Simulation summary

Q: What does r2SCAN with HSE06 band edges give for a Zr substitutional on La in LaCN2Cl (P21/m) (in equilibrium with the phases into which the crystal would decompose)?
A: The formation energy E_f of the defect with charge +1 for a Fermi level at the top of the valence band is 0.44 eV, the formation energy E_f of the defect with charge 0 for a Fermi level at the top of the valence band is 3.71 eV, the formation energy E_f of the defect with charge -1 for a Fermi level at the top of the valence band is 7.20 eV, the formation energy E_f of the defect with charge -2 for a Fermi level at the top of the valence band is 11.62 eV and the formation energy E_f of the defect with charge -3 for a Fermi level at the top of the valence band is 14.96 eV.